formula  space group  theory  perceptual lightness L*  redness (a*)  b* coordinate in CIELAB colour space  CIELAB chroma
RuNb3Ti2  P6_3/mmc  DFT (r2SCAN)  80  2  2  3
Bi2GaIn5  Pbam  r²SCAN+rVV10  93  0.00  0.00  0.00
Pd2ScSi2  I4/mmm  DFT (r2SCAN)  78  -2  12  13
YScAg2Sn2  P3m1  DFT (r2SCAN)  78  3  4  5
Au4Pd  C2/m  DFT (r2SCAN)  81  0.00  5  5
RuTi2Sc  Immm  DFT (r2SCAN)  81  -4  6  7
CsCl-type CdSr  -  DFT (r2SCAN)  82  -2  1  2
Bi4As3  R-3m  r²SCAN+rVV10  94  0.00  0.00  0.00
La3NiZn3  Imm2  DFT (r2SCAN)  81  1  1  2
Mg2YGeN  P4/mmm  DFT (r2SCAN)  71  -1  -4  4
CuAu6In  P4/mmm  DFT (r2SCAN)  79  13  4  14
Fe2ZrP2  P-3m1  DFT (r2SCAN)  73  3  1  3
NiLa4Te3  Cmmm  r²SCAN+rVV10  61  -1  2  2
BaLaMg6  Amm2  DFT (r2SCAN)  83  2  7  7
Pt2Ge3  P6_3/mmc  DFT (r2SCAN)  81  2  -1  2
Zr2Cu3Ga4  Cmce  DFT (r2SCAN)  76  3  4  5
Sr4La2Sb3O2  I4/mmm  r²SCAN+rVV10  63  -4  -2  5
Ag6BaP2  P4/mmm  DFT (r2SCAN)  72  -2  0.00  2
Zn2RuLa  Pnma  DFT (r2SCAN)  78  -1  1  1
Ga5Ru6Sb  Immm  DFT (r2SCAN)  70  -7  -5  9
CuPdSc  I4mm  DFT (r2SCAN)  66  -1  -6  6
Zn3IrTi  P2_1/m  DFT (r2SCAN)  80  0.00  2  2
La2Pt2GeAs  P-6m2  DFT (r2SCAN)  66  14  0.00  14
Cr4MgS8  F-43m  DFT (r2SCAN)  60  -3  -6  7
GaZnPdMg2  P2_1/m  DFT (r2SCAN)  82  4  -2  5
SrRuSi2  P21/m  DFT (r2SCAN)  71  0.00  -2  2
Pd8Si2P  C2/m  DFT (r2SCAN)  78  -2  4  4
YCo2Ga5  Immm  DFT (r2SCAN)  74  4  -1  4
Sn2AlNb5  I4/mcm  DFT (r2SCAN)  78  -1  2  2
Ga8CuMg2  P4/mmm  DFT (r2SCAN)  93  1  0.00  1
AsP  R-3m  r²SCAN+rVV10  76  -3  -4  5
Pt5Pd5Mo2  C2/m  DFT (r2SCAN)  88  0.00  1  1